Calculated properties

DFT-r2SCAN gives orthorhombic BiIrS (space group Pca21) a compression modulus of 139 GPa.
r2SCAN+rVV10 gives rhombohedral ZnSnSbAs (space group R3m) (at 300 K) a 50% quantile of the κL-weighted phonon frequency distribution for a 100 nm grain size of 50 1/cm and a 90% quantile of the κL-weighted phonon frequency distribution for a 100 nm grain size of 96 1/cm.
DFT-HSE06 gives rhombohedral VGaF6 (space group R-3) (+2.25% biaxial strain in the (0001) plane, other dimensions held) a total magnetic moment per atom of 0.25 μB/atom.
r2SCAN+U+rVV10 predicts that orthorhombic VF4 (space group Pbam) has a shortest V–F distance of 1.73 angstrom.